Computed values

Within MACE-MPA-0 (machine-learned potential), orthorhombic Au2RbPSe4 in I222 is found to have a volume of the unit cell of 497.3 Å³ and a number of formula units Z of 2.
trigonal Sn2ZnPt in P-3m1 was studied in r2SCAN, where its unit-cell volume equals 84.06 Å³, its number of formula units Z equals 1 and its volume per atom equals 21.01 Å³.
hexagonal ordered In0.5Ga0.5O in P-6m2 was studied in PBE+D3(BJ), where its volume of the conventional unit cell equals 118.8 Å³, its number of atoms in the cell equals 8 and its volume per atom equals 14.85 Å³.
Within PET-OMAD-S (machine-learned potential), rock-salt KCl is found to have a volume of the conventional unit cell of 243.2 Å³ and a number of atoms in the cell of 8.
tetragonal Al2LuY in P4/mmm was studied in HSE06, where its cell volume V (Z = 1) equals 90.14 Å³.
La17Sc6SbO36 in P1 was studied in PBEsol, where its unit cell volume (Z = 1) equals 965.4 Å³.
orthorhombic ordered Hf0.75Ti0.25O2 in Pmm2 was studied in PBE, where its unit cell volume equals 132.4 Å³ and its number of atoms in the cell equals 12.
Ag3PO4 in P-43n was studied in r2SCAN, where its unit-cell volume equals 218.1 Å³ and its number of atoms in the cell equals 16.
Within PBEsol, rhombohedral AlScN2 in R-3m is found to have a volume of the conventional unit cell (hexagonal axes) of 233.8 Å³, a number of formula units Z of 6 and a volume per atom of 9.741 Å³.
trigonal ordered Ga2.5In0.5N2As in P3m1 was studied in PET-MAD-S 1.6 (machine-learned potential), where its conventional cell volume (12 atoms) equals 186.5 Å³.
Within SevenNet-0 (machine-learned potential), NbSi5C4Ge2 in P3m1 is found to have a cell volume V of 167.3 Å³, a number of atoms in the cell of 12 and a volume per atom of 13.94 Å³.
monoclinic Sn2GeO3 in C2/c was studied in r2SCAN, where its cell volume V (Z = 4) equals 380.1 Å³.
wurtzite InP in P6_3mc was studied in GFN1-xTB (tight binding), where its volume of the conventional unit cell (Z = 2) equals 106.8 Å³ and its volume per atom equals 26.70 Å³.
monoclinic ZnAuNi3 in C2/c was studied in PBEsol, where its cell volume equals 243.5 Å³, its number of formula units Z equals 4 and its volume per atom equals 12.17 Å³.
monoclinic MoY2N3 in C2/m was studied in r2SCAN, where its cell volume V (24 atoms) equals 324.7 Å³.
Within r2SCANh, tetragonal LiBO2 is found to have a volume of the conventional unit cell (16 atoms) of 113.1 Å³ and a volume per atom of 7.070 Å³.
monoclinic NaB2AsO6 in C2/c was studied in r2SCAN, where its unit cell volume equals 331.6 Å³, its number of formula units Z equals 4 and its volume per atom equals 8.290 Å³.
orthorhombic V2Mg3O8 in Cmce was studied in PBEsol, where its cell volume (52 atoms) equals 573.2 Å³.
Within r2SCAN, KGaCl4 in Pnna is found to have a cell volume (24 atoms) of 702.2 Å³ and a volume per atom of 29.26 Å³.
Within PET-MAD-S 1.6 (machine-learned potential), hexagonal SiGe in P6_3/mmc is found to have a cell volume V of 70.96 Å³, a number of formula units Z of 2 and a volume per atom of 17.74 Å³.
LaPdAs in P63/mmc was studied in r2SCAN, where its volume of the conventional unit cell (6 atoms) equals 134.5 Å³ and its volume per atom equals 22.41 Å³.
Within PBEsol, orthorhombic MoWGeSi3 in Amm2 is found to have a unit cell volume of 164.3 Å³ and a number of formula units Z of 2.
trigonal ordered AgCl0.5I0.5 in P3m1 was studied in GFN1-xTB (tight binding), where its unit cell volume (4 atoms) equals 127.8 Å³.
Within PBEsol, In2Ga2BN5 in R3m is found to have a unit cell volume (hexagonal axes, Z = 3) of 356.1 Å³ and a volume per atom of 11.87 Å³.